DFT results

## WMn<sub>2</sub>B<sub>4</sub> [Immm, #71]
PBEsol results
shear modulus G: 216 GPa
Young modulus: 529 GPa

## Zr3IrS [Cmcm], (001) surface, ending in S over Zr and, on the other side, ending in Zr over ZrIr
r2SCAN results
γ<sub>avg</sub>: 1.74 J/m²
mean surface stress (f<sub>xx</sub> + f<sub>yy</sub>)/2 (tension positive): 1.4 N/m

## KTbGeS<sub>4</sub> [P2<sub>1</sub>, #4], conduction electrons
HSE06 results
thermopower at room temperature for a doping level of 1e+18 cm⁻³: -576 μV/K
thermopower at room temperature for a doping level of 1e+19 cm⁻³: -378 μV/K
thermopower at room temperature for a doping level of 1e+20 cm⁻³: -190 μV/K
thermopower at room temperature for a doping level of 1e+21 cm⁻³: -58 μV/K

## MgSc<sub>3</sub>Zr<sub>2</sub>N<sub>6</sub> [C2/m, #12]
r2SCAN results
reflectance at a wavelength of 450 nm: 27 %
reflectance at a wavelength of 550 nm: 18 %
reflectance at a wavelength of 633 nm: 12 %
reflectance at a wavelength of 650 nm: 11 %

## CaMo2O7 [P21]
r2SCAN results
m<sub>e</sub>* (DOS): 13 m0
N<sub>C</sub> (300 K): 1.2e+21 cm^-3
CB1–CB2 separation: 0.00 eV
m<sub>h</sub>* (DOS): 28 m0
effective density of states for holes at room temperature: 3.8e+21 cm^-3
E(VB) − E(VB−1): 0.00 eV

## Pt<sub>4</sub>Zn<sub>3</sub>Al [I4/mmm, #139], (101) surface plane, outermost layer half a layer of Pt, subsurface Zn, Pt and Al
r2SCAN results
work function: 4.82 eV

## Ag<sub>3</sub>AuSe<sub>2</sub> [R32, #155], ε_[11-20] = +2%, uniaxial
r2SCAN results
lowest optical phonon frequency at Γ (imaginary shown as negative): 50.72 cm^-1

## Tm<sub>3</sub>As<sub>2</sub>S<sub>3</sub> [I4/mmm, #139], (112) surface plane
r2SCAN results
surface formation energy: 0.74 J/m²

## Cs<sub>4</sub>SrSn<sub>3</sub>Te<sub>9</sub> [R3, #146]
r2SCAN+rVV10 results
average QTAIM atomic volume of Cs: 41.9 Å3
average QTAIM atomic volume of Sr: 21.3 Å3
average QTAIM atomic volume of Sn: 25.9 Å3
average QTAIM atomic volume of Te: 50.4 Å3

## La2CuZn4Al3 [P-4m2]
r2SCAN results
electric field gradient V<sub>zz</sub> at La: 5.14 ×10²¹ V/m²
η<sub>Q</sub>(La): 0.31
size of the La NMR quadrupolar coupling C<sub>Q</sub>: 25.6 MHz
highest nuclear quadrupole resonance frequency of lanthanum: 5.43 MHz
electric field gradient V<sub>zz</sub> at Cu: 0.36 ×10²¹ V/m²
η<sub>Q</sub>(Cu): 0.00

## RaBiO<sub>2</sub>Br [Cmcm, #63]
r2SCAN+rVV10 results
size of the Br NMR quadrupolar coupling C<sub>Q</sub>: 6.14 MHz
highest nuclear quadrupole resonance frequency of bromine: 3.09 MHz

## Sr<sub>3</sub>Pt<sub>2</sub>In<sub>3</sub> [C2/m, #12]
r2SCAN results
elastic modulus c<sub>11</sub>: 61.2 GPa
elastic modulus c<sub>12</sub>: 49.6 GPa
elastic modulus c<sub>13</sub>: 15.9 GPa
elastic modulus c<sub>22</sub>: 79.9 GPa
elastic modulus c<sub>23</sub>: 24.5 GPa
elastic modulus c<sub>33</sub>: 76.4 GPa